DFT results

Formula & Space group & Method & E_above_hull [meV/atom] & Cohesive energy of the solid [eV atom⁻¹] & D(E$_{F}$) [per eV per atom] & Bare electronic specific heat coefficient γ [mJ/(mol K²)] & Density ρ [g/cm3] \\
\hline
CrAs$_{2}$ & #58 & r2SCAN & 0.0 & 3.35 & 0.05 & 0.33 & 6.30 \\
Ni$_{5}$InSe & #123 & r2SCAN & 118 & 4.10 & 0.62 & 10.15 & 8.92 \\